Computed values

CaCu4In (space group No. 216) was studied in MS1, where its unit cell volume equals 369.9 Å³, its number of formula units Z equals 4 and its volume per atom equals 15.41 Å³. Within PET-OMat-S (machine-learned potential), Sc4Mo4Sn3Ge (space group I4mm) is found to have a unit cell volume of 477.1 Å³ and a number of formula units Z of 2. HfTa4 (space group No. 69) was studied in GGA-PBEsol, where its unit cell volume equals 365.8 Å³ and its number of formula units Z equals 4. MnGaAl2 (space group No. 136) was studied in r²SCAN, where its unit cell volume equals 260.5 Å³ and its number of formula units Z equals 4. Within SevenNet-l3i5 (machine-learned potential), baddeleyite-type hafnium oxide is found to have a unit cell volume (12 atoms) of 140.3 Å³. Within GGA-PBE, NaTiH5 (space group No. 85) is found to have a unit cell volume (14 atoms) of 113.0 Å³ and a volume per atom of 8.070 Å³. SnGe5Te3 (space group No. 156) was studied in r2SCAN+rVV10, where its unit cell volume equals 227.0 Å³, its number of formula units Z equals 1 and its volume per atom equals 25.22 Å³. Within optB88-vdW, L12 NbZn3 is found to have a unit cell volume (4 atoms) of 61.65 Å³. Within PBE+D3(BJ), SnCdO2 (space group No. 11) is found to have a unit cell volume of 137.5 Å³ and a number of atoms in the cell of 8. PbHfS3 (space group Pm-3m) was studied in PET-OMat-S (machine-learned potential), where its unit cell volume (Z = 1) equals 122.2 Å³ and its volume per atom equals 24.43 Å³. Within GGA-PBEsol, In4Sb3N (space group No. 215) is found to have a unit cell volume of 234.9 Å³ and a number of formula units Z of 1. LiBa3US6 (space group No. 167) was studied in r2SCAN+rVV10, where its unit cell volume (hexagonal axes) equals 1792 Å³ and its number of formula units Z equals 6. K2TiOs3O12 (space group No. 5) was studied in r²SCAN, where its unit cell volume (72 atoms) equals 1040 Å³. Ag2TeSe2S (space group No. 9) was studied in r2SCAN+rVV10, where its unit cell volume equals 551.0 Å³ and its number of formula units Z equals 4. Within r²SCAN, Li2TlGaO4 (space group No. 121) is found to have a unit cell volume of 190.1 Å³ and a number of formula units Z of 2. CaAuSb (space group No. 38) was studied in LDA, where its unit cell volume equals 146.8 Å³ and its number of formula units Z equals 2. Within MACE-MPA-0 (machine-learned potential), Cu6BiSbTe8 (space group Amm2) is found to have a unit cell volume (32 atoms) of 933.1 Å³. strontium iodide (space group No. 194) was studied in SCAN, where its unit cell volume (6 atoms) equals 233.4 Å³. Within LDA, GaAlP2 (space group No. 12) is found to have a unit cell volume of 325.3 Å³ and a number of formula units Z of 4. Ca2MgAsN (space group No. 123) was studied in SOGGA, where its unit cell volume (5 atoms) equals 93.89 Å³ and its volume per atom equals 18.78 Å³. copper(I) tetrabromoaluminate (space group No. 112) was studied in r²SCAN, where its unit cell volume (12 atoms) equals 352.0 Å³. SrPbLa2Ni2Ru2O12 (space group No. 146) was studied in r²SCAN, where its unit cell volume (hexagonal axes, 60 atoms) equals 727.2 Å³. Within r2SCANh, K3Rh (space group No. 225) is found to have a unit cell volume of 511.0 Å³ and a number of formula units Z of 4. Tl2SrSb4Si4O20 (space group No. 162) was studied in rev-vdW-DF2, where its unit cell volume (31 atoms) equals 492.9 Å³ and its volume per atom equals 15.90 Å³.